First-principles data

At the revPBE+D3 level, perovskite sodium magnesium trifluoride [Pnma, orthorhombic] shows a c33 of 114 GPa, a c44 of 39.0 GPa and a c66 of 43.5 GPa.